Computed values

compound & symmetry & functional & remark & result \\
\hline
BiSi/a-ZrO$_{2}$ & - & r2SCAN with HSE06 band edges & a learned potential made the glass; doubtful & hole barrier 3.686 eV \\
LuGe2NbO8 & I-4 & CAM-B3LYP & - & volume 10.4 Å³/atom \\
C$_{15}$H$_{12}$O$_{4}$ & P2$_{1}$ & r2SCAN+rVV10 & - & mean Bader basin volume (C) 9.7 Å³; mean Bader basin volume (H) 5.8 Å³; mean Bader basin volume (O) 16.4 Å³ \\
Ti$_{8}$TaNb$_{6}$ & R-3 & r2SCAN meta-GGA & - & net magnetic moment 0.00 μB/atom \\
FrAm(SeO$_{4}$)$_{2}$ & P-1 & r2SCAN meta-GGA & - & mean Bader basin volume (Fr) 42.4 Å³; mean Bader basin volume (Am) 18.6 Å³; mean Bader basin volume (Se) 8.6 Å³; mean Bader basin volume (O) 18.8 Å³ \\
TiMnRhAl & I-4m2 & r2SCAN meta-GGA & - & shear modulus 62.8 GPa; Young's modulus 165 GPa; Poisson ratio 0.31; density 6.74 g/cm³; hydrostatic bulk modulus 146 GPa; universal anisotropy index 3.1 \\
L12 NbCo3 & Pm-3m & r2SCAN meta-GGA & - & colour CIELAB (L*) 85; colour CIELAB (a*) 2; colour CIELAB (b*) -2; colour CIELAB (C*) 3 \\
Na$_{2}$MnPuS$_{4}$ & P2/m & r2SCAN shifted to the HSE06 gap & - & theoretical onset above band gap 0.14 eV; onset of direct absorption at 10 per μm 1.54 eV; direct absorption at 589 nm 1.3 per μm; efficiency of an ideal solar cell 0.5 μm thick by direct absorption 28.0 % \\
ordered Cd$_{0.5}$Mg$_{0.5}$S$_{0.25}$Te$_{0.75}$ & P3m1 & HSE06 hybrid DFT & - & lattice constant a 4.473 Å; lattice constant c 14.64 Å; density 4.506 g/cm³; mean distance to the nearest neighbour 2.704 Å \\
SmMnSi2 & Cmcm & r2SCAN meta-GGA & - & mean Bader basin volume (Sm) 18.3 Å³; mean Bader basin volume (Mn) 13.7 Å³; mean Bader basin volume (Si) 19.9 Å³ \\
lithium holmium tetraphosphate & C2/c & r2SCAN meta-GGA & - & electronic permittivity 2.61; ionic permittivity 3.65; refractive index 1.62; birefringence 0.021; reflectance below the gap 0.055; electronic polarisability 18.3 Å³ per formula unit \\
NaSmGeO$_{4}$ & Pnma & r2SCAN meta-GGA & 4f levels left out & gap slope with pressure 35.2 meV/GPa; theoretical gap slope with log volume -3.16 eV; theoretical least direct gap slope with log volume -3.62 eV; hydrostatic bulk modulus 89.8 GPa \\